Calculated properties

TlBiS2 in R-3m; DFT-PBEsol; C33: 63.54 GPa; C44: 31.84 GPa; polycrystalline Poisson's ratio ν (Hill average): 0.279; polycrystalline longitudinal sound velocity: 3.260 km/s; transverse elastic wave velocity in the polycrystal: 1.805 km/s; Debye temperature from elastic constants: 201.8 K